Task: estimate the DSH result for AlB4N5 (space group I-4) (+1.5% biaxial strain in the (001) plane).
Answer: calculated smallest direct gap 6.988 eV